Within r²SCAN+rVV10, a-Al2O3–La2O3–ZrO2 (53.5 mol% Al2O3, 21.9 mol% La2O3, 24.6 mol% ZrO2) (remark: a learned potential made the glass) is found to have a specific heat capacity in the harmonic approximation at 500 K of 0.623 kJ/(kg K) and a specific heat capacity in the harmonic approximation at 600 K of 0.649 kJ/(kg K).
Within r²SCAN + SOC, p-type transport in Ca2ZnPN [P21/m] is found to have an absolute Seebeck coefficient S(T = 900 K) at doping level N = 1e+18 cm⁻³ of 589 μV K⁻¹, an absolute Seebeck coefficient S(T = 900 K) at doping level N = 1e+19 cm⁻³ of 401 μV K⁻¹, an absolute Seebeck coefficient S(T = 900 K) at doping level N = 1e+20 cm⁻³ of 213 μV K⁻¹ and an absolute Seebeck coefficient S(T = 900 K) at doping level N = 1e+21 cm⁻³ of 62 μV K⁻¹.
Within r²SCAN+rVV10, a (001) slab of NbFeGe (niobium iron germanide) [Pnma] (10.5 Å film) is found to have a work function φ of 4.20 eV.
Within r²SCAN, CaLa2RhO6 [P21/c] is found to have a mean Bader charge on calcium atoms of 1.53 e, a mean Bader charge on lanthanum atoms of 2.14 e, a mean Bader charge on rhodium atoms of 1.61 e and a mean Bader charge on oxygen atoms of -1.24 e.
intermetallic SrPd4In [F-43m] was studied in r²SCAN, where its electronic DOS at the Fermi energy equals 0.44 per eV per atom.
CaMg2S3 (calcium magnesium sulfide) [C2/m] was studied in r²SCAN, where its reciprocal of the direction-averaged inverse hole effective mass equals 0.554 mₑ and its configurational energy (Immm ordering taken as zero) equals -9.561 meV per atom.
Within r²SCAN, the 99Ru Mössbauer spectrum of intermetallic Ru2Zn3Sn2 [Pnma] is found to have a ⟨δ⟩ relative to Ru metal of -0.61 mm/s.
amorphous Si71K29 oxide was studied in r²SCAN+rVV10 (remark: a learned potential made the glass), where its dielectric constant (electronic part) equals 2.17 and its ε(0) equals 5.59.
Fluorine on the sulfur site in wurtz-stannite Li2CdSnS4 (site 2a at 0 0.34 0.11) was studied in r²SCAN with HSE06 band edges (remark: further charges may be stable), where its (+/-) defect level above the top of the valence band equals 1.97 eV and its (+/-) defect level below the bottom of the conduction band equals 1.10 eV.
Within HSE, a (10-12) slab of intermetallic BaMg5Bi4 [P-3m1] (terminated by Mg over Mg and Bi, from the bulk band edges) is found to have a surface electron affinity of 3.18 eV.
LaY3BiTe3 (lanthanum yttrium bismuth telluride) [Pm-3m] was studied in r²SCAN, where its shear modulus G equals 30 GPa and its Young modulus equals 76 GPa.
Within HSEsol, intermetallic Hf4Mo [R-3m] is found to have a volume per atom of 20.3 Å3/atom.
Ca3InP (calcium indium phosphide) [C2/m] was studied in r²SCAN+rVV10, where its imaginary dielectric function ε_2 (interband only) at 0.5 eV equals 7.4, its imaginary dielectric function ε_2 (interband only) at 0.75 eV equals 10, its imaginary dielectric function ε_2 (interband only) at 1 eV equals 8.0, its imaginary dielectric function ε_2 (interband only) at 1.25 eV equals 9.7, its imaginary dielectric function ε_2 (interband only) at 1.5 eV equals 12 and its imaginary dielectric function ε_2 (interband only) at 2 eV equals 14.
intermetallic Li2AgSn2 [I41/amd] was studied in r²SCAN, where its electronic DOS at the Fermi energy equals 0.22 per eV per atom.
SmSnF7 (samarium tin fluoride) [P21/c] was studied in r²SCAN shifted to the HSE06 gap (remark: 4f levels left out), where its direct-transition absorption onset at α = 1 × 10⁴ cm⁻¹ equals 7.87 eV, its theoretical energy difference ΔE (absorption onset minus band gap) equals 0.20 eV, its direct-transition absorption onset at α = 10 × 10⁴ cm⁻¹ equals 8.50 eV, its absorption coefficient at 589 nm from direct transitions equals 0.00 per μm and its limiting efficiency of a 0.5-micrometre-thick solar cell based on the direct absorption spectrum equals 0.0 %.
Within r²SCAN+rVV10, CuAu-type NaBi (remark: has imaginary modes) is found to have a softest phonon mode frequency (negative if unstable) of -22 cm⁻¹ and a max. phonon frequency of 174 cm⁻¹.
Within r²SCAN+rVV10, a film of cubic ScAl3 (100) on cubic PbS (100) is found to have a minimum interfacial distance of 2.51 Å.
AgBiO(SeO4) [C2/c] was studied in r²SCAN, where its zz component of the Ag electric-field-gradient tensor in its principal axis system equals -15.0 ×10²¹ V/m², its η_Q(Ag) equals 0.42, its zz component of the Bi electric-field-gradient tensor in its principal axis system equals -77.9 ×10²¹ V/m², its η_Q(Bi) equals 0.09, its modulus of the bismuth nuclear quadrupole coupling e²Qq/h equals 795 MHz and its highest NQR transition frequency for Bi equals 132 MHz.
Within r²SCAN, Ca2MnRh4As3 [P-4m2] is found to have an elastic stiffness constant C11 of 171 GPa, an elastic stiffness constant C12 of 97.7 GPa, an elastic stiffness constant C13 of 110 GPa, an elastic stiffness constant C33 of 191 GPa, an elastic stiffness constant C44 of 49.2 GPa and an elastic stiffness constant C66 of 55.2 GPa.
Zr2IrGe2 (zirconium iridium germanide) [P4/mbm] was studied in r²SCAN, where its volume per atom equals 17.5 Å3/atom.
Within r²SCAN, intermetallic Y2Al3Sn4 [Cmce] is found to have a zz component of the Y electric-field-gradient tensor in its principal axis system of -2.56 ×10²¹ V/m² and a η_Q(Y) of 0.43.
Within r²SCAN, Ti2CoNiIr2Al2 [P-4m2] is found to have a zz component of the Ti electric-field-gradient tensor in its principal axis system of -0.28 ×10²¹ V/m², a η_Q(Ti) of 0.84, a modulus of the titanium nuclear quadrupole coupling e²Qq/h of 1.70 MHz, a highest NQR transition frequency for Ti of 0.337 MHz, a zz component of the Co electric-field-gradient tensor in its principal axis system of 0.03 ×10²¹ V/m² and a zz component of the Al electric-field-gradient tensor in its principal axis system of -0.10 ×10²¹ V/m².
Within r²SCAN, intermetallic RuPd15Be16 [Fm-3m] is found to have a volume per atom of 11.1 Å3/atom.
KAuS5 (potassium gold sulfide) [Ibam] was studied in r²SCAN, where its ratio of bulk to shear moduli (K/G) equals 2.23, its longitudinal elastic wave velocity (v_l) equals 2.60 km s⁻¹, its transverse wave speed c_T equals 1.38 km s⁻¹, its Debye-averaged speed of sound equals 1.54 km s⁻¹, its T_D equals 156 K and its κ_L,min equals 0.34 W m⁻¹ K⁻¹.